DFT results

Task: estimate the r2SCAN+U shifted to the HSE06 gap result for Sr2Fe2(PO4)3F2 (P-1).
Answer: calculated onset above band gap 0.02 eV, onset of direct absorption at 10 per μm 0.79 eV and efficiency of an ideal solar cell 0.5 μm thick by direct absorption 23.6 %

Q: What does r2SCAN+rVV10 shifted to the HSE06 gap give for Ba4As2O (Cmce)?
A: The calculated onset above band gap is 0.06 eV, the onset of direct absorption at 10 per μm is 2.21 eV, the direct absorption at 589 nm is 8.1 per μm and the efficiency of an ideal solar cell 0.5 μm thick by direct absorption is 30.9 %.

Q: What does r2SCAN shifted to the HSE06 gap give for HfH2Po (R3m)?
A: The calculated onset above band gap is 0.58 eV, the onset of direct absorption at 10 per μm is 1.20 eV, the direct absorption at 589 nm is 44 per μm and the efficiency of an ideal solar cell 0.5 μm thick by direct absorption is 11.1 %.

Q: What does r2SCAN shifted to the HSE06 gap give for Na2PdNpO6 (R-3)?
A: The calculated onset above band gap is 0.20 eV, the onset of direct absorption at 10 per μm is 3.17 eV, the direct absorption at 589 nm is 0.00 per μm and the efficiency of an ideal solar cell 0.5 μm thick by direct absorption is 6.5 %.

Q: What does r2SCAN shifted to the HSE06 gap give for Rb4Ac3PuO8 (R-3m)?
A: The calculated onset above band gap is 0.32 eV, the onset of direct absorption at 10 per μm is 5.62 eV, the direct absorption at 589 nm is 0.00 per μm and the efficiency of an ideal solar cell 0.5 μm thick by direct absorption is 11.4 %.

Q: What does r2SCAN shifted to the HSE06 gap give for Ag2GeS3 (Imm2)?
A: The calculated onset above band gap is 0.10 eV, the onset of direct absorption at 10 per μm is 1.95 eV, the direct absorption at 589 nm is 11 per μm and the efficiency of an ideal solar cell 0.5 μm thick by direct absorption is 23.8 %.

Task: estimate the r2SCAN shifted to the HSE06 gap+SOC result for Y2PoSe2 (Immm).
Answer: calculated onset above band gap 0.52 eV, onset of direct absorption at 10 per μm 2.17 eV, direct absorption at 589 nm 4.8 per μm and efficiency of an ideal solar cell 0.5 μm thick by direct absorption 14.6 %

Q: What does r2SCAN+rVV10 shifted to the HSE06 gap give for KCu2TaSe4 (Ama2)?
A: The calculated onset above band gap is 0.27 eV, the onset of direct absorption at 10 per μm is 3.09 eV, the direct absorption at 589 nm is 0.00 per μm and the efficiency of an ideal solar cell 0.5 μm thick by direct absorption is 7.8 %.